First-principles data

| Crystal | Symmetry | Theory | Formation energy [eV/atom] |
|---|---|---|---|
| Fe6IrPt | P4/mmm | r2SCAN | -0.17 |